Calculated properties

Calculations on ZnGa2Po4 (space group No. 121) with LDA (remark: doubtful: it includes the strain energy of another functional's geometry) yield an energy of formation of -0.1 eV/atom.